Task: estimate the r²SCAN result for Nd4MnOSe6 in P63mc.
Answer: mean combined spin moment of each Mn atom and the polarization it induces 5 μ_B

Q: What does r2SCAN+U give for triclinic MnTaO3F in No. 2?
A: The mean combined spin moment of each Mn atom and the polarization it induces is 5 μ_B.